Compound & Space group & System & Theory & Remark & Formation energy [eV/atom] \\
\hline
LuInV2O8 & I-4 & - & DFT (PBEsol) & - & -2.53 \\
La-Ti-Ga compound LaTi2Ga2 & I4/mmm & - & LAK & doubtful: it includes the strain energy of another functional's geometry & -0.46 \\
vanadium tetraphosphide (VP4) & C2/m & - & r2SCAN meta-GGA & - & -0.40 \\
ZnAl2B6 (zinc aluminum boride) & P6/mmm & P6/mmm site ordering, fraction of unlike pairs = 42% & TM & - & 0.00 \\
NiAs-type CrSe & P63/mmc & - & DFT (PBEsol) & not the ground state & -0.23 \\
Cu-Au-Zn compound CuAuZn4 & C2/m & - & r2SCAN meta-GGA & - & -0.08 \\
Cr2VO6 (chromium vanadium oxide) & Pbcn & - & r2SCAN+U & - & -2.22 \\
Rh-Zn compound RhZn5 & Cmmm & - & r2SCAN meta-GGA & - & -0.25 \\
AuGaF5 & P4/n & - & rVV10 & - & -1.80 \\
CuInSTe & I212121 & - & N12 & - & -0.28 \\
InGaAlP3 (indium gallium aluminum phosphide) & P63mc & - & HSE06 hybrid DFT & doubtful: it includes the strain energy of another functional's geometry & -0.49 \\
Y-Mn-Al compound YMn5Al7 & Cm & - & r2SCAN meta-GGA & - & -0.32 \\
Ca-Ta-Nb-Co compound CaTaNbCo3 & I4/mmm & - & r2SCAN meta-GGA & doubtful: it includes the strain energy of another functional's geometry & -0.01 \\
Mg2SrBa3Te2O12 & R3m & - & r2SCAN meta-GGA & - & -2.52 \\
Sr3Ni7N4 (strontium nickel nitride) & Immm & - & r2SCAN meta-GGA & - & -0.38 \\
VPd & P4/mmm & - & PET-OMat-S (machine-learned potential) & - & -0.20 \\